Ru-99 Mossbauer data on orthorhombic La-Ru-In compound La₂RuIn (Amm2, No. 38) was studied in r2SCAN, where its chemical isomer shift of Ru relative to ruthenium metal equals -0.42 mm/s, its Mössbauer quadrupole coupling of ruthenium equals -0.65 mm/s, its EFG Vzz (Ru) equals -8.39 ×10²¹ V/m² and its EFG asymmetry parameter η at the Ru site equals 0.78.
Within r²SCAN+rVV10 shifted to the HSE06 gap, C14H14BrNO4 (P21) is found to have a long-wavelength index of refraction of 1.70, a high-frequency dielectric constant of 2.88, a real refractive index (589 nm) of 1.73, a zero-frequency electronic birefringence Δn(0) of 0.047, a birefringence at a wavelength of 589 nm of 0.050 and an Abbe no. of 30.
Within r²SCAN with HSE06 band edges, a N-for-O substitution in monoclinic barium hafnium oxide Ba₂Hf₃O₈ (C2/m, No. 12) (4i site at (0.09, 0, 0.4), under the growth conditions most favorable for the defect) is found to have a formation energy ΔEf with the Fermi level at the center of the bandgap of 1.33 eV.
Within r²SCAN+U+rVV10, VCl4 (P-1) is found to have a minimum vanadium–chlorine bond distance d_min of 2.14 Å.
Within r2SCAN, Rb2Pu2O5 (P4/mmm) is found to have a me* in the ab plane of 3.8 m₀.
SrMnP2O7 (P21/c) (at 600 K) was studied in r²SCAN+U, where its median MFP of heat-carrying phonons equals 8.8 nm, its median group velocity of heat-carrying phonons equals 2.7 km/s and its median τph (heat carriers) equals 3.3 ps.
Within r2SCAN, the (100) facet of orthorhombic yttrium nickel carbide YNiC₂ (Amm2, No. 38) (outermost layer Y, subsurface NiC₂) is found to have an electron work function of 3.79 eV.
PtIn8O8 (Fm-3m) was studied in r2SCAN, where its frequency of the highest polar LO mode equals 570 cm⁻¹.
tetragonal gold aluminum telluride AuAlTe₂ (P4₂/m, No. 84) was studied in r²SCAN+rVV10, where its DOS-weighted average of E − E_VBM over occupied Te 5p states equals -2.12 eV.
cubic Mn₃Al₂Si₃O₁₂ (Ia3̄d, No. 230) was studied in r²SCANh, where its ΔHf equals -2.87 eV per atom. As measured, Mn3Al2Si3O12 (Ia-3d) has a formation enthalpy of -5693.6 kJ/mol (spessartine, 298 K).
Within r2SCAN, tetragonal manganese nickel silicide MnNi₉Si₂ (P4/mmm, No. 123) is found to have a ρλ along the worst axis of 15.8 ×10⁻¹⁶ Ω m² and a transport spin polarization of 52 %.
Within r²SCAN+U, monoclinic lanthanum aluminum chromium oxide La₂AlCrO₆ (C2/m, No. 12) is found to have a TMF of 14 K and a Weiss temperature of -27 K.
Within r²SCAN+rVV10, rhombohedral Ge₂Se₃ (R3̄m, No. 166) (temperature: 600 K) (remark: metallic, and in good metals electrons carry most of the heat; the lattice part leaves out scattering by electrons, so may be too high) is found to have an a-axis phonon thermal conductivity κph of 2.0 W m⁻¹ K⁻¹ and a lattice contribution to the b-axis thermal conductivity of 2.0 W m⁻¹ K⁻¹.
Within r2SCAN, rhombohedral Y-Sc-Rh compound YSc₃Rh₄ (R3̄m, No. 166) is found to have a free-carrier plasma frequency of 4.72 eV, a root-mean-square Fermi velocity of 6.88 ×10⁵ m/s, a product of resistivity and mean free path of 15.7 ×10⁻¹⁶ Ω m², a minimum unscreened plasma frequency of 4.72 eV, a ħω_p (max) of 4.73 eV and a product of resistivity and electron mean free path along the most favourable axis of 15.7 ×10⁻¹⁶ Ω m².
Within PBEsol, orthorhombic yttrium lutetium copper carbide YLu₃Cu₄C₄ (Cmmm, No. 65) is found to have a Voigt–Reuss–Hill shear modulus of 59.54 GPa, a Young's modulus E in the Hill approximation of 155.2 GPa, a maximum phonon frequency at Γ (simulation cell) of 862.1 cm⁻¹, a relative energy E_rel (reference: I4̄2m ordering) of 1.677 meV/atom, a Poisson's ratio (Voigt–Reuss–Hill average) of 0.304 and a longitudinal wave velocity of the polycrystalline aggregate of 4.946 km/s.
An interstitial H atom in monoclinic Ge₅Si₁₁ (Cm, No. 8) (under the most favorable growth conditions for the defect) was studied in r²SCAN with HSE06 band edges, where its formation energy ΔEf with the Fermi level at the center of the bandgap equals 2.21 eV.
monoclinic Li₂Fe(HPO₄)(PO₄) (P2₁, No. 4) was studied in r²SCAN+U, where its site-averaged Fe spin moment (incl. induced contributions) equals 5 μB.
The (001) facet of monoclinic Ca-Cu-Al compound Ca₂Cu₂Al₃ (C2/m, No. 12) (outermost layer half a layer of Al, subsurface Cu) was studied in r2SCAN, where its specific surface energy equals 1.05 J/m2.
rhombohedral scandium zirconium antimonide ScZrSb₂ (R3̄m, No. 166) was studied in r²SCAN+rVV10, where its volume equals 24.8 Å³ per atom.
orthorhombic Ba₄Ag₄Si₂Te₉ (Pbam, No. 55) was studied in r²SCAN+rVV10, where its EFG Vzz (Ba) equals 2.50 ×10²¹ V/m², its EFG asymmetry parameter η at the Ba site equals 0.82, its Ba quadrupolar coupling constant CQ (absolute value) equals 14.3 MHz, its highest ν_NQR(Ba) equals 7.88 MHz, its EFG Vzz (Si) equals -2.71 ×10²¹ V/m² and its EFG asymmetry parameter η at the Si site equals 0.43.
Within r²SCAN+rVV10 with HSE06 band edges, a Si-for-N substitution in triclinic C₂₈H₁₆Cu₂FeN₁₂ (P1̄, No. 2) (2i site at (0.12, 0.09, 0.86), in equilibrium with the host's decomposition products) is found to have a formation energy ΔEf with the Fermi level at the center of the bandgap of 5.34 eV.
Within PBEsol, tetragonal Ca-Co-Ni-Pb compound CaCoNiPb₂ (P4₂/mmc, No. 131) (remark: without LO-TO splitting) is found to have a highest phonon wavenumber at q = 0 (without LO–TO splitting) of 212 cm⁻¹.
tetragonal V-Ni-Sn compound VNi₉Sn₂ (P4/mmm, No. 123) was studied in r2SCAN, where its unscreened Drude plasma energy equals 2.06 eV, its smallest principal Drude plasma energy ħω_p equals 1.66 eV, its lowest plasmon energy equals 15.91 eV, its localised surface plasmon Q factor (−ε1/ε2) for 633 nm light equals 0.38, its percentage of solar radiation absorbed by an opaque slab equals 34 % and its visible light transmission (VLT) through a 10 nm film equals 18 %.
tetragonal Y-Ir-Ga compound YIr₂Ga₂ (I4/mmm, No. 139) was studied in r2SCAN, where its EFG Vzz (Y) equals 10.8 ×10²¹ V/m², its EFG asymmetry parameter η at the Y site equals 0.00, its EFG Vzz (Ga) equals -1.75 ×10²¹ V/m², its EFG asymmetry parameter η at the Ga site equals 0.00, its Ga quadrupolar coupling constant CQ (absolute value) equals 7.23 MHz and its highest ν_NQR(Ga) equals 3.61 MHz.
trigonal potassium chromium vanadium bromide KCrVBr₆ (P3̄1c, No. 163) was studied in r²SCAN+U+rVV10, where its NV (300 K) equals 1.4e+21 cm⁻³, its separation of the two highest valence bands in the VBM spin channel equals 0.00 eV and its energy separation between the spin-up and spin-down valence-band maxima equals 1.54 eV.
Within r2SCAN, Rb2TlTaO4 (I-4) is found to have a minimum tantalum–oxygen bond distance d_min of 1.86 Å, a minimum thallium–oxygen bond distance d_min of 2.65 Å and a minimum rubidium–oxygen bond distance d_min of 2.75 Å.
Within r²SCAN+U, ZnScMo3O8 (Cc) is found to have a specific heat at constant volume at 298 K of 0.470 kJ/(kg K).
Within r2SCAN, tetragonal V-Cr-Ni compound V₂CrNi (P4/mmm, No. 123) is found to have a ρλ along the worst axis of 18.0 ×10⁻¹⁶ Ω m² and a transport spin polarization of 5 %.
amorphous 64HfO₂–36TiO₂ (mol%) was studied in r²SCAN+rVV10 (remark: a learned potential made the glass), where its isochoric specific heat capacity from harmonic phonons at 100 K equals 0.133 kJ/(kg K), its isochoric specific heat capacity from harmonic phonons at 150 K equals 0.206 kJ/(kg K), its isochoric specific heat capacity from harmonic phonons at 200 K equals 0.264 kJ/(kg K), its isochoric specific heat capacity from harmonic phonons at 250 K equals 0.308 kJ/(kg K), its isochoric specific heat capacity from harmonic phonons at 300 K equals 0.340 kJ/(kg K) and its isochoric specific heat capacity from harmonic phonons at 400 K equals 0.382 kJ/(kg K).
21H-SiC (P3m1) (at 600 K) was studied in r2SCAN, where its frequency at which the normalised accumulated lattice thermal conductivity for 100 nm crystallites reaches 50% equals 287 cm⁻¹ and its frequency at which the normalised accumulated lattice thermal conductivity for 100 nm crystallites reaches 90% equals 470 cm⁻¹.
The (110) facet of tetragonal Cu₂SiO₃ (P4̄2m, No. 111) was studied in r2SCAN (remark: may be polar), where its specific surface energy equals 0.95 J/m2.
Within r²SCAN shifted to the HSE06 gap, rhombohedral rubidium zinc plutonium oxide Rb₂ZnPu₃O₁₂ (R3̄m, No. 166) is found to have a computed offset of the absorption onset above the band gap of 0.04 eV, a threshold energy for direct absorption of 10 per micrometer of 2.70 eV, a direct optical absorption coefficient α at λ = 589 nm of 0.00 per μm and a theoretical maximum power conversion efficiency of a 0.5 μm thick solar cell from direct absorption of 8.6 %.